First-principles data

Compound, Symmetry, Theory, Remark, Magnetic moment [μB per formula unit]
Rb2Sb4S7, P2_1/c, r²SCAN+rVV10, -, 0.00
MnCo4Te6, R-3, GAM, not the ground state, 4.16
MgCr5Se8, F-43m, DFT (PBEsol), -, 16.00
CoBeP, Pnma, DFT (r2SCAN), -, 0.00
SrMgH4, Cmc2_1, DFT (r2SCAN), -, 0.00
LaBiO2Te, I4mm, r²SCAN+D4, -, 0.00
HgHfV2O8, P-1, r²SCAN+U, -, 0.00
Ni2AlSi3, R3m, DFT (r2SCAN), -, 0.00
antiperovskite La3AlN, Pm-3m, DFT (PBEsol), -, 0.00
Nb4CuGe3, I4/mcm, DFT (r2SCAN), -, 0.00
Heusler Co2FeSi, -, LAK, -, 6.0
K3TlAc4Se8, C2/m, r²SCAN+rVV10, -, 0.00